First-principles data

With PBE, we obtain for KCuAgI3 in Pmm2 a cell volume of 210.9 Å³ and a number of formula units Z of 1.
Calculations on rhombohedral La4Cs4Se3STe4 in No. 160 with r2SCAN yield a volume of the conventional unit cell (hexagonal axes) of 1897 Å³ and a number of formula units Z of 3.
With PBEsol, we obtain for hexagonal Sc2GaN in No. 194 a cell volume of 123.2 Å³ and a number of formula units Z of 2.
With r2SCAN, we obtain for Ti3TlN in Pm-3m a cell volume V of 74.45 Å³, a number of formula units Z of 1 and a volume per atom of 14.89 Å³.
Calculations on monoclinic C7H2F5NO in No. 14 with r2SCAN+rVV10 yield a unit-cell volume (64 atoms) of 699.5 Å³.
Calculations on MgS in P3m1 with PBEsol yield a unit cell volume of 631.1 Å³ and a number of formula units Z of 14.
With HSE06, we obtain for rhombohedral PbHgZn2S4 in No. 160 a volume of the conventional unit cell (hexagonal axes) of 592.0 Å³ and a number of formula units Z of 3.
Calculations on Mg6Si2NF in Fm-3m with PET-MAD-S 1.6 (machine-learned potential) yield a conventional cell volume (40 atoms) of 610.7 Å³.
Calculations on tetragonal Sc3Ni2Hg in No. 123 with PBEsol yield a unit cell volume of 102.3 Å³, a number of atoms in the cell of 6 and a volume per atom of 17.06 Å³.
Calculations on trigonal Mg2Pd4In3 in No. 164 with SevenNet-0 (machine-learned potential) yield a volume of the conventional unit cell (Z = 1) of 162.2 Å³.
With r2SCAN+rVV10, we obtain for rhombohedral Ge3H12AlN in No. 160 a unit cell volume (hexagonal axes, Z = 3) of 614.6 Å³.
With r2SCAN0, we obtain for trigonal BaSr2O3 in No. 164 a unit cell volume (6 atoms) of 109.5 Å³.